When NiFe3Si4 (R3) is calculated with GAM, the volume of the conventional unit cell (hexagonal axes) is 251.4 Å³ and the number of atoms in the cell is 24.
When SnMg2O4 (Pbam) is calculated with HSE06, the cell volume V (14 atoms) is 154.8 Å³.